Simulation summary

Calculations on Bi2HgTiO6 [R3, rhombohedral] with HSE06 yield a unit-cell volume (hexagonal axes) of 437.4 Å³ and a number of atoms in the cell of 30.
Calculations on TiTaNb2Ge2 [P4mm, tetragonal] with r²SCAN yield a unit-cell volume (Z = 1) of 102.0 Å³.